Computed values

Within PET-OMat-S (machine-learned potential), Al5 Co2 Ir2 Ni1 (space group P2/m) (remark: without LO-TO splitting) is found to have a top optical phonon of 403 cm-1.